crystal & space group & method & remark & result \\
\hline
BaBiIO2 & I4mm & r2SCAN & without LO-TO splitting & highest-frequency Γ mode without LO–TO splitting 399 1/cm \\
BrHOTl2 & P21/m & r²SCAN+rVV10 & - & magnitude of e²qQ/h at the H site 0.292 MHz; highest pure quadrupole resonance frequency of hydrogen 0.220 MHz; principal component of the electric field gradient at the bromine site -4.63 ×10²¹ V/m²; electric field gradient asymmetry η at the bromine nucleus 0.91; magnitude of e²qQ/h at the Br site 34.6 MHz; highest pure quadrupole resonance frequency of bromine 19.5 MHz \\
B2GeRu5Ti2 & P4/mbm & r2SCAN & - & DOS at the Fermi level 0.44 per eV per atom \\
amorphous In67Sn33 oxide & - & r²SCAN+rVV10 & a learned potential made the glass; this method failed its lab check; its conductivities tend to be low & κ at 300 K in the Allen-Feldman model 0.800 W/m·K; thermal diffusivity at 300 K 0.325 mm²/s \\
barium cobalt oxide (BaCo2O4) & Pmmn & r²SCAN+U & - & ⟨q_Bader⟩(Ba) 1.58 e; ⟨q_Bader⟩(Co) 1.48 e; ⟨q_Bader⟩(O) -1.13 e \\
CaPd2Sb & R-3m & PBEsol & doubtful: two programs disagree under PBEsol & Drude ħω_p (c-axis component) 3.301 eV; out-of-plane (c-axis) ρλ product 24.72 10⁻¹⁶ Ω m² \\
intermetallic BaAu2Bi2 & P4/nmm & r²SCAN+rVV10 & - & bandwidth of hyperbolic dispersion 0.00 eV; absorptive part ε2 of the interband dielectric function averaged from 800 to 2500 nm 20 \\
intermetallic Ca8Pd & Fm-3m & r2SCAN & - & polarised reflectance contrast ΔR at 633 nm 0 points; average interband ε2 from 800 to 2500 nm 23.3; ⟨σ_abs⟩/V over the 700–1350 nm band for a small sphere in H₂O 5.1 μm² per μm³; ⟨σ_abs⟩/V over the 400–700 nm band for a small sphere in H₂O 79.1 μm² per μm³ \\